Simulation summary

| Crystal | Space group | Case | Method | Defect's donor level by HSE06, below the conduction-band bottom [eV] | Defect's acceptor level by HSE06, above the valence-band top [eV] | Defect's deepest level by HSE06, from the nearer band edge [eV] |
|---|---|---|---|---|---|---|
| orthorhombic Mg₂CdSeS₂ | Cmc2₁ | N substitutional on S (NS) | the study of a defect in HSE06 (with r2SCAN+rVV10's lattice and size correction) | 2.57 | 0.88 | 0.88 |
| triclinic ZnI₂ (zinc(II) iodide) | P1 | Te substitutional on I (TeI) | the study of a defect in HSE06 (on r2SCAN+rVV10's structures) | 2.85 | 0.70 | 0.70 |